Computed values

With r²SCAN, we obtain for Al0.78Sr0.22O1.39 glass (remark: a learned potential made the glass) a static relative permittivity of 9.388.
Calculations on MoCr5AlGa (Pmm2, No. 25) with PET-MAD-S 1.6 (machine-learned potential) yield a mean atomic volume of 12.4 Å^3/atom.
With r²SCAN+rVV10, we obtain for In2SnS (I-42d) a mean vibrational frequency of 137 cm⁻¹, a Debye temperature from the mean phonon frequency of 262 K, a maximum phonon gap of 9 cm⁻¹, a zero-point vibrational energy of 25.4 meV per atom and a gravimetric heat capacity at constant volume (298 K) of 0.250 J g⁻¹ K⁻¹.
Calculations on Zr2Rh5As (Pbam) with r²SCAN yield a 4d orbital population per Zr atom (occupied states) of 2.8, a centre of gravity of the occupied Zr 4d states with respect to the Fermi energy of -3.48 eV, a 4d orbital population per Rh atom (occupied states) of 8.3, a centre of gravity of the occupied Rh 4d states with respect to the Fermi energy of -2.94 eV, a 4s orbital population per As atom (occupied states) of 1.5 and a centre of gravity of the occupied As 4s states with respect to the Fermi energy of -12.74 eV.
Calculations on Ba2WO5 (100) (Pnma, No. 62) (terminated by BaO2 (out of BaWO2) over O, W (out of BaWO2) and BaO, from the bulk band edges) with HSE yield a surface EA of 1.57 eV.
With evGW0 from r²SCAN, we obtain for TiGe3O8 (Immm, No. 71) an E_g^dir (evGW₀) of 4.59 eV.
Calculations on K4LiPu3O12 (P1, No. 1) with r²SCAN+U yield a mean atomic volume of 15.3 Å^3/atom.
With r²SCAN+rVV10, we obtain for KNaCdSnS4 (I-4, No. 82) an energy above the convex hull of 11 meV per atom, a cohesive energy (E_coh) of 3.39 eV per atom, a mass density of 3.37 g/cc and a formation energy per atom including spin-orbit coupling of -0.998 eV per atom.